Calculated properties

1. Ti$_4$C$_2$SbSe (space group P-6m2): r²SCAN electronic density of states N(E$_F$) with SO coupling 0.45 per eV per atom
2. Cu$_2$Pt$_8$Sb (space group C2/m): r²SCAN electronic density of states N(E$_F$) with SO coupling 0.78 per eV per atom
3. Sc$_6$PtS$_4$ (space group Cmcm): r²SCAN electronic density of states N(E$_F$) with SO coupling 0.45 per eV per atom, cohesive energy including spin-orbit coupling 5.54 eV per atom
4. SnAu$_4$Ge (space group P-1): r²SCAN electronic density of states N(E$_F$) with SO coupling 0.31 per eV per atom